First-principles data

## Rb$_2$TlAsF$_6$ in R3
r²SCAN shifted to the HSE06 gap + spin-orbit coupling results
onset of direct absorption at 1 per μm: 5.14 eV
calculated onset above band gap: 0.08 eV
onset of direct absorption at 10 per μm: 5.45 eV
direct absorption at 589 nm: 0.00 per μm
efficiency of an ideal solar cell 0.5 μm thick by direct absorption: 0.0 %

## Co$_4$Al$_3$Ge in Pmmm
DFT (r2SCAN) results
states at the Fermi level: 0.26 per eV per atom

## TiPt$_6$Pd in P4/mmm, +1% equibiaxial strain in (001)
EAM (force field) results
lowest optical phonon at the zone centre (negative if imaginary): 65.23 cm⁻¹

## ordered PdSn$_{0.5}$Ge$_{0.5}$ in P2$_1$/c, 119Sn Mössbauer spectrum
DFT (r2SCAN) results
isomer shift against CaSnO3 or SnO2 (Sn): 1.99 mm/s
quadrupole splitting (Sn): -0.68 mm/s
field gradient Vzz (Sn): 7.50 ×10²¹ V/m²
field gradient's asymmetry (Sn): 0.78

## orthorhombic perovskite NaSbO$_3$
DFT (r2SCAN) results
electron mass (along a): 0.45 m_e
electron mass (along b): 0.48 m_e
electron mass (along c): 0.55 m_e

## LiTaH$_4$ in P4/mmm
DFT (r2SCAN) results
absorption of a small sphere in water (400 to 700 nm): 21 μm²/μm³
absorption of a small sphere in water (700 to 1350 nm): 3.9 μm²/μm³

## Ti6FeRh in I4/mmm
DFT (r2SCAN) results
density: 5.94 g/cm³

## Hf$_5$MoRu$_4$ in P4/mmm, (101) face, 12.6 Å thick layer
r²SCAN+SOC results
work function: 3.7 eV